{"formula": "cubic MnIn2O4 (manganese indium oxide)", "sg": "Fd-3m", "xc": "r2SCAN+U and HSE06", "electronic permittivity": 3.88, "ionic permittivity": 5.91, "refractive index": 1.97, "birefringence": 0.000, "reflectance below the gap": 0.107, "electronic polarisability [Å³ per formula unit]": 10.8}
{"formula": "monoclinic In(NH3)(NH2)F2", "sg": "P2_1/c", "xc": "r2SCAN and r2SCAN+rVV10", "electronic permittivity": 2.61, "ionic permittivity": 3.20, "refractive index": 1.62, "birefringence": 0.049, "reflectance below the gap": 0.055, "electronic polarisability [Å³ per formula unit]": 7.30}
{"formula": "anticotunnite Na2S", "xc": "DFT-r2SCAN", "electronic permittivity": 3.53, "ionic permittivity": 6.30, "refractive index": 1.88, "birefringence": 0.010, "reflectance below the gap": 0.093, "electronic polarisability [Å³ per formula unit]": 6.92}
{"formula": "monoclinic Sr3B2S6", "sg": "C2/c", "xc": "DFT-r2SCAN", "electronic permittivity": 4.19, "ionic permittivity": 4.82, "refractive index": 2.05, "birefringence": 0.186, "reflectance below the gap": 0.118, "electronic polarisability [Å³ per formula unit]": 31.7}
{"formula": "tetragonal SrCu2O4 (strontium copper oxide)", "sg": "I4_1/a", "xc": "DFT-HSE06", "electronic permittivity": 6.24, "refractive index": 2.50, "birefringence": 0.598, "reflectance below the gap": 0.183, "electronic polarisability [Å³ per formula unit]": 12.7}
{"formula": "Hf7ZrO16", "sg": "P-1", "xc": "DFT-HSE06", "electronic permittivity": 4.30, "refractive index": 2.07, "birefringence": 0.076, "reflectance below the gap": 0.122, "electronic polarisability [Å³ per formula unit]": 34.7}